First-principles data

According to r2SCAN with spin–orbit coupling, conduction-band electrons in GaCuTeS (space group Cc) has a S at carrier concentration 1e+18 cm⁻³ and T = 300 K of -237 μV K⁻¹, a S at carrier concentration 1e+19 cm⁻³ and T = 300 K of -85 μV K⁻¹ and a S at carrier concentration 1e+20 cm⁻³ and T = 300 K of -52 μV K⁻¹.

According to r2SCAN+U+rVV10, MnFr2Cl4 (space group I4/mmm) has a convex hull distance ΔE_hull of 2 meV atom⁻¹, a density ρ of 4.71 g/cm3 and an energy of formation including the spin-orbit interaction of -2.027 eV atom⁻¹.

According to MACE-MPA-0 (machine-learned potential), AuMoNbTa (space group F-43m) has a formation energy from the elements of 0.1 eV atom⁻¹.

At the r²SCAN level, PdAs4 (space group P2_1/c) shows an ε_2 at 0.5 eV excluding the intraband (Drude) term of 32, an ε_2 at 0.75 eV excluding the intraband (Drude) term of 20, an ε_2 at 1 eV excluding the intraband (Drude) term of 19, an ε_2 at 1.25 eV excluding the intraband (Drude) term of 16, an ε_2 at 1.5 eV excluding the intraband (Drude) term of 16 and an ε_2 at 2 eV excluding the intraband (Drude) term of 13.

At the r²SCAN level, Rh4ErB4 (space group P4_2/nmc) shows a spectral extent of optical hyperbolicity of 0.00 eV and an average interband ε₂ between 800 and 2500 nm of 32.

According to r2SCAN+rVV10, C10H12F4I2N2O2 (space group P2_1/c) has a N NQCC (absolute value) of 1.92 MHz, a highest-frequency N NQR line of 1.71 MHz, an electric field gradient V_zz at I of 125 ×10²¹ V/m², a η_Q(I) of 0.02, an I NQCC (absolute value) of 2086 MHz and a highest-frequency I NQR line of 626 MHz.

At the r²SCAN level, Pd4Sc3Ge2Si2 (space group Immm) shows an atomic volume of 17 A^3/atom.

At the optB88-vdW level, AgInSe2 (space group R-3m) (-1.5% biaxial strain in the (11-20) plane) shows an average DOS within approximately ±0.2 eV of the Fermi level of 0.333 states/eV per atom and a mean Fermi velocity ⟨v_F⟩ of 4.114 10⁵ m/s.